DFT results

| Compound | Symmetry | System | Theory | Result |
|---|---|---|---|---|
| monoclinic Ac2Te3S2 | C2 | (001) face | r2SCAN meta-GGA | surface energy 0.11 J m-2 |
| monoclinic C9H5Cl3N2O | P2_1/c | - | r2SCAN+rVV10 | formation energy per atom -0.07 eV per atom |
| Ti3PdAl4 | P4/mmm | - | r2SCAN meta-GGA | free-carrier plasma frequency 3.93 eV; v_F,rms 3.92 ×10⁵ m/s; bulk resistivity × electron mean free path 13.2 ×10⁻¹⁶ Ω m²; ω_p,min 3.70 eV; largest principal value of ω_p 4.04 eV; ρ × λ (best axis) 12.0 ×10⁻¹⁶ Ω m² |
| monoclinic Mn2Ge2O7 | C2/m | - | r2SCAN+U | electron effective mass m_e* at 2° from a 1.8 m₀; electron effective mass along [010] 8.5 m₀; effective electron mass at 2° to the ab-plane normal 45 m₀ |
| hexagonal Pb3La5 | P6_3/mcm | (10-10) face, top layer Pb, then La | r2SCAN meta-GGA | vacuum work function 3.78 eV |
| cubic Rh4CaBa | F-43m | - | r2SCAN meta-GGA | free-carrier plasma frequency 4.32 eV; v_F,rms 4.05 ×10⁵ m/s; bulk resistivity × electron mean free path 13.2 ×10⁻¹⁶ Ω m²; transport spin polarization 33 % |
| α-Al2Ca3N4 | - | - | r2SCAN meta-GGA | formation energy per atom -1.34 eV per atom |
| hexagonal MoW3Se8 | P-6m2 | T = 600 K | r2SCAN+rVV10 | median v_g (heat carriers, lowest-κ direction) 1.3 km s⁻¹; median relaxation time of heat-carrying phonons along the lowest-κ direction 98 ps |
| monoclinic lead fluoride sulfate | C2/c | small electron polaron | r2SCAN meta-GGA | self-trapping energy E_ST 0.77 eV; energy level below the conduction band minimum 2.42 eV; lattice distortion energy 1.65 eV |
| monoclinic Os2Ca2Ge2C | C2/m | - | r2SCAN meta-GGA | interband part of Im ε(ω) at a photon energy of 3 eV 14; interband part of Im ε(ω) at a photon energy of 5 eV 7.8 |
| orthorhombic CdLaNaTe3 | Cmcm | - | r2SCAN+rVV10 | electron occupation of the 5d subshell per lanthanum atom 1.9; electron occupation of the 4f subshell per lanthanum atom 0.2; barycentre of the filled part of the La 4f band referenced to the valence band edge E_v -0.86 eV; electron occupation of the 4d subshell per cadmium atom 10; barycentre of the filled part of the Cd 4d band referenced to the valence band edge E_v -8.38 eV; electron occupation of the 5s subshell per tellurium atom 1.8 |
| tetragonal Zn2PtNiZr2Mg2 | P-4m2 | - | r2SCAN meta-GGA | electron occupation of the 3d subshell per zinc atom 9.9; occupied Zn 3d band center relative to the Fermi level -7.44 eV |